compound	symmetry	system	functional	result
CoPtO2	R-3m	(0001) plane strained biaxially by +3%	CHGNet 0.3.0 (machine-learned potential)	total energy per atom referenced to zero strain 12.26 meV/atom; mean in-plane normal stress in the tension-positive convention 5.227 GPa
ordered Ge0.5Si0.5C	P-6m2	uniaxially strained by -2% along [1-100]	r2SCAN+D3(BJ)	orientationally averaged effective hole mass (harmonic average) 0.541 mₑ; total energy per atom referenced to zero strain 8.839 meV/atom; uniaxial stress (+ tensile, − compressive) -9.002 GPa
Ti3Ca4O10	Pbca	-	r2SCAN	magnetic moment per atom 0.00 μB per atom
ordered Sn0.5Ge0.5S	P21/m	-	rev-vdW-DF2	volumetric mass density 4.71 g/cc